formula, symmetry, method, result
Pb5S2Se2Te, "C2/m, monoclinic", DFT (PBEsol), unit-cell volume 563.9 Å³; number of atoms in the cell 20; volume per atom 28.20 Å³
LiCmTiO4, "P4/nmm, tetragonal", DFT (r2SCAN), unit-cell volume (14 atoms) 166.0 Å³
TiCu3Al4, P4/mmm, DFT (r2SCAN), unit-cell volume (Z = 1) 110.3 Å³
CuPt-type In0.5Ga0.5P, -, DFT (PBEsol), "unit-cell volume (hexagonal axes, 12 atoms) 272.5 Å³"